C22H12N2 (space group P2_1/c, #14); r2SCAN+rVV10 shifted to the HSE06 gap; refractive index extrapolated to infinite wavelength: 2.16; optical permittivity ε_opt: 4.66; refractive index at a wavelength of 589 nm: 2.48; birefringence Δn at long wavelengths: 0.969; refractive-index anisotropy at 589 nm: 1.436; photon energy at which the direct absorption coefficient reaches 1 μm⁻¹: 2.65 eV
K2Ca2SbP (space group P4mm); r2SCAN+rVV10 shifted to the HSE06 gap; refractive index extrapolated to infinite wavelength: 2.40; optical permittivity ε_opt: 5.76; refractive index at a wavelength of 589 nm: 2.79; birefringence Δn at long wavelengths: 0.016; refractive-index anisotropy at 589 nm: 0.020; photon energy at which the direct absorption coefficient reaches 1 μm⁻¹: 2.31 eV
K2TeI2Cl4 (space group I4/m, #87); r2SCAN+rVV10 shifted to the HSE06 gap; refractive index extrapolated to infinite wavelength: 2.18; optical permittivity ε_opt: 4.75; refractive index at a wavelength of 589 nm: 2.43; birefringence Δn at long wavelengths: 0.422; refractive-index anisotropy at 589 nm: 0.767; photon energy at which the direct absorption coefficient reaches 1 μm⁻¹: 2.85 eV
CuAs2Cl (space group R3m); r2SCAN+rVV10 shifted to the HSE06 gap; refractive index extrapolated to infinite wavelength: 3.42; optical permittivity ε_opt: 11.7; refractive index at a wavelength of 589 nm: 4.29; birefringence Δn at long wavelengths: 0.669; refractive-index anisotropy at 589 nm: 1.081; photon energy at which the direct absorption coefficient reaches 1 μm⁻¹: 1.77 eV
TlAgO(SeO4) (space group C2/c); r2SCAN shifted to the HSE06 gap; refractive index extrapolated to infinite wavelength: 2.00; optical permittivity ε_opt: 4.00; refractive index at a wavelength of 589 nm: 2.14; birefringence Δn at long wavelengths: 0.164; refractive-index anisotropy at 589 nm: 0.359; photon energy at which the direct absorption coefficient reaches 1 μm⁻¹: 2.13 eV
Li2UO3 (space group Cmmm); r2SCAN+U shifted to the HSE06 gap; refractive index extrapolated to infinite wavelength: 1.94; optical permittivity ε_opt: 3.77; refractive index at a wavelength of 589 nm: 2.01; birefringence Δn at long wavelengths: 0.210; refractive-index anisotropy at 589 nm: 0.260; photon energy at which the direct absorption coefficient reaches 1 μm⁻¹: 2.96 eV
TlK2CsI4 (space group P2/m, #10); r2SCAN+rVV10 shifted to the HSE06 gap; refractive index extrapolated to infinite wavelength: 1.86; optical permittivity ε_opt: 3.46; refractive index at a wavelength of 589 nm: 1.92; birefringence Δn at long wavelengths: 0.020; refractive-index anisotropy at 589 nm: 0.025; Abbe value: 19
RuTlO3 (space group R-3, #148); r2SCAN+rVV10 shifted to the HSE06 gap; refractive index extrapolated to infinite wavelength: 3.17; optical permittivity ε_opt: 10.1; refractive index at a wavelength of 589 nm: 2.49; birefringence Δn at long wavelengths: 0.431; refractive-index anisotropy at 589 nm: 0.353; photon energy at which the direct absorption coefficient reaches 1 μm⁻¹: 1.19 eV